DFT results

[r²SCAN] lanthanum platinum silver germanide (La₃Pt₂Ag₂Ge₄) [#71]: E_above_hull = 15 meV/atom, cohesion energy = 4.93 eV per atom, DOS at the Fermi level = 0.59 per eV per atom, unenhanced Sommerfeld coefficient γ = 15.2 mJ/(mol K²), density = 8.96 g/cm3, energy of formation including the spin-orbit interaction = -0.889 eV per atom
[PBEsol+DMFT] Zr3Pd3Al2Ga [Amm2]: Sommerfeld coefficient γ = 7.830 mJ/(mol K²)
[PBEsol+DMFT] chromium nickel phosphide (Cr₃NiP₄) [#2] (remark: not the ground state): Sommerfeld coefficient γ = 34.352 mJ/(mol K²)
[r²SCAN] TiAl intermetallic [#187]: lowest optical-branch frequency at the BZ center (negative for an imaginary mode) = 187.8 1/cm, mean coefficient of linear thermal expansion at T = 300 K = 9.533 ppm/°C, linear thermal expansion coefficient perpendicular to the c axis at 300 K = 13.42 ppm/°C, CTE ∥ c at 300 K = 1.756 ppm/°C, average Grüneisen parameter at 300 K = 1.372, heat capacity Cp at 300 K = 47.26 J/(mol K); vs experiment: TiAl (P4/mmm): linear thermal expansion coefficient = 10.8 10⁻⁶/K (298 K), heat capacity = 49.24 J/(mol K) (298 K); TiAl (γ, P4/mmm): linear thermal expansion coefficient = 11 10⁻⁶/K (polycrystal, 300 K)
[PBEsol+DMFT] Mn₂CoNi intermetallic [#65]: Sommerfeld coefficient γ = 47.64 mJ/(mol K²)
[r²SCAN] Y₂MgRu₂ intermetallic [#15]: E_above_hull = 54 meV/atom, cohesion energy = 4.74 eV per atom, DOS at the Fermi level = 0.66 per eV per atom, unenhanced Sommerfeld coefficient γ = 7.80 mJ/(mol K²), density = 6.31 g/cm3
[r2SCAN+rVV10] erbium silver telluride (ErAgTe₂) [#113]: heat capacity at constant volume (50 K) = 57.2 J/(mol K), heat capacity at constant volume (100 K) = 84.4 J/(mol K), heat capacity at constant volume (200 K) = 95.6 J/(mol K), heat capacity at constant volume (298 K) = 97.6 J/(mol K), heat capacity at constant volume (600 K) = 99.2 J/(mol K), heat capacity at constant volume (1000 K) = 99.6 J/(mol K)
[r²SCAN] AuOCl [#148]: heat capacity at constant volume (50 K) = 20.4 J/(mol K), heat capacity at constant volume (100 K) = 35.7 J/(mol K), heat capacity at constant volume (200 K) = 52.8 J/(mol K), heat capacity at constant volume (298 K) = 61.8 J/(mol K), heat capacity at constant volume (600 K) = 70.8 J/(mol K), heat capacity at constant volume (1000 K) = 73.5 J/(mol K)
[PBEsol+DMFT] lanthanum iridium nickel phosphide (La₂Ir₃NiP₄) [#115]: Sommerfeld coefficient γ = 14.02 mJ/(mol K²)
[r²SCAN] praseodymium palladium germanide (Pr₂Pd₃Ge₅) [#72]: E_above_hull = 0.0 meV/atom, DOS at the Fermi level = 0.30 per eV per atom, unenhanced Sommerfeld coefficient γ = 7.1 mJ/(mol K²), density = 8.32 g/cm3
[r²SCAN] Ti₄IrAg intermetallic [#123]: E_above_hull = 30 meV/atom, cohesion energy = 5.19 eV per atom, DOS at the Fermi level = 0.51 per eV per atom, unenhanced Sommerfeld coefficient γ = 7.20 mJ/(mol K²), density = 8.35 g/cm3, energy of formation including the spin-orbit interaction = -0.397 eV per atom
[PBEsol+DMFT] cobalt germanide (Co₂Ge) [#189]: Sommerfeld coefficient γ = 27.477 mJ/(mol K²)
[r²SCAN] yttrium iridium silicide (YIr₂Si₄) [#62]: E_above_hull = 74 meV/atom, cohesion energy = 6.11 eV per atom, DOS at the Fermi level = 0.18 per eV per atom, unenhanced Sommerfeld coefficient γ = 3.01 mJ/(mol K²), density = 8.87 g/cm3, energy of formation including the spin-orbit interaction = -0.815 eV per atom
[r2SCAN+rVV10] MnAsSe₄ [#12]: E_above_hull = 46 meV/atom, cohesion energy = 3.24 eV per atom, DOS at the Fermi level = 0.25 per eV per atom, unenhanced Sommerfeld coefficient γ = 3.48 mJ/(mol K²), density = 5.55 g/cm3
[r²SCAN] Li2Ga [Cmcm]: E_above_hull = 0.0 meV/atom, cohesion energy = 2.32 eV per atom, DOS at the Fermi level = 0.21 per eV per atom, unenhanced Sommerfeld coefficient γ = 1.47 mJ/(mol K²), density = 3.03 g/cm3
[r²SCAN] potassium vanadium oxide (K₃V₅O₁₄) [#157]: phonon entropy at 50 K = 62 J/(mol K), phonon entropy at 100 K = 169 J/(mol K), phonon entropy at 200 K = 359 J/(mol K), phonon entropy at 298 K = 508 J/(mol K), phonon entropy at 600 K = 832 J/(mol K), phonon entropy at 1000 K = 1093 J/(mol K)
[r2SCAN+rVV10] cobalt gold antimonide (Co₃AuSb₁₂) [#148]: E_above_hull = 49 meV/atom, cohesion energy = 3.35 eV per atom, DOS at the Fermi level = 0.44 per eV per atom, unenhanced Sommerfeld coefficient γ = 16.5 mJ/(mol K²), density = 7.84 g/cm3, energy of formation including the spin-orbit interaction = -0.076 eV per atom
[PBEsol+DMFT] LaNi2BiSb [P4/nmm], (100) surface, 4.5 Å film: Sommerfeld coefficient γ = 10.210 mJ/(mol K²)
[r²SCAN] rhodium palladium antimonide (Rh₃PdSb₂) [#26]: E_above_hull = 11 meV/atom, cohesion energy = 4.66 eV per atom, DOS at the Fermi level = 0.29 per eV per atom, unenhanced Sommerfeld coefficient γ = 4.14 mJ/(mol K²), density = 11.04 g/cm3, energy of formation including the spin-orbit interaction = -0.399 eV per atom
[r2SCAN+rVV10] Mn2SnS6 [C2/m]: heat capacity at constant volume (50 K) = 34.2 J/(mol K), heat capacity at constant volume (100 K) = 99.9 J/(mol K), heat capacity at constant volume (200 K) = 174.6 J/(mol K), heat capacity at constant volume (298 K) = 199.8 J/(mol K), heat capacity at constant volume (600 K) = 217.8 J/(mol K), heat capacity at constant volume (1000 K) = 222.3 J/(mol K)
[r²SCAN] In₅Ga intermetallic [#65]: cohesion energy = 2.43 eV per atom, DOS at the Fermi level = 0.42 per eV per atom, unenhanced Sommerfeld coefficient γ = 5.94 mJ/(mol K²), density = 7.12 g/cm3
[r2SCAN+rVV10] Pb2As3O6Cl [Pnma]: heat capacity at constant volume (50 K) = 79 J/(mol K), heat capacity at constant volume (100 K) = 142 J/(mol K), heat capacity at constant volume (200 K) = 209 J/(mol K), heat capacity at constant volume (298 K) = 245 J/(mol K), heat capacity at constant volume (600 K) = 282 J/(mol K), heat capacity at constant volume (1000 K) = 293 J/(mol K)
[r2SCAN+rVV10] cesium protactinium uranium selenide (Cs₂PaUSe₄) [#10]: E_above_hull = 4 meV/atom, cohesion energy = 4.74 eV per atom, DOS at the Fermi level = 0.36 per eV per atom, unenhanced Sommerfeld coefficient γ = 6.80 mJ/(mol K²), density = 6.67 g/cm3, energy of formation including the spin-orbit interaction = -1.575 eV per atom
[r2SCAN, harmonic, at constant volume] magnesium silver antimonide (MgAgSb) [#120]: constant-volume heat capacity at 298 K (r2SCAN, harmonic approximation) = 72.3 J/(mol K)